Calculated properties

HKS in #11
functional: DFT (r2SCAN)
electron Frohlich coupling: 3.05
electron polaron binding: 77 meV
electron polaron mass: 0.80 m_e
hole Frohlich coupling: 5.61
mean longitudinal polar phonon: 24 meV

GeS2Sn in #38
functional: r2SCAN+rVV10
volume: 21.9 Å³ per atom